Computed values

CaMn2Bi2 [P21/m], (010) surface, 6.1 Å film; DFT (PBEsol) (remark: not the ground state); total magnetic moment per atom: 1.3 Bohr magnetons per atom
WSi12P6 [R-3]; r2SCAN meta-GGA; total magnetic moment per atom: 0.0 Bohr magnetons per atom
Ni5O6 [C2/m]; r2SCAN+U+rVV10 (remark: the magnetic order is undecided); total magnetic moment per atom: 0.2 Bohr magnetons per atom
U2SbAsSe2 [P-4m2], 1 + 1 superlattice; r2SCAN meta-GGA; total magnetic moment per atom: 0.9 Bohr magnetons per atom
TaFeCoPb intermetallic [F-43m]; r2SCAN meta-GGA; total magnetic moment per atom: 0.5 Bohr magnetons per atom
Cu3Fe2Se6O18 [P21/c]; r2SCAN+U; total magnetic moment per atom: 0.0 Bohr magnetons per atom
Sc4C2Bi [R-3m]; r2SCAN meta-GGA; total magnetic moment per atom: 0.0 Bohr magnetons per atom
Ti2Mn2AlGa3 intermetallic [I4mm]; DFT (PBEsol); total magnetic moment per atom: 0.6 Bohr magnetons per atom
MgGa2Te4 (magnesium gallium telluride) [I-4]; HSE06 hybrid DFT; total magnetic moment per atom: 0.0 Bohr magnetons per atom
hcp Ni [P63/mmc]; DFT (PBEsol); total magnetic moment per atom: 0.7 Bohr magnetons per atom [measured: Ni (Fm-3m): saturation moment per atom = 0.605 μB (absolute saturation)]
Mg2MnCl6 [C2/m]; r2SCAN meta-GGA; total magnetic moment per atom: 0.6 Bohr magnetons per atom
Cr4AgZnO8 (chromium silver zinc oxide) [F-43m]; HSE06 hybrid DFT; total magnetic moment per atom: 0.8 Bohr magnetons per atom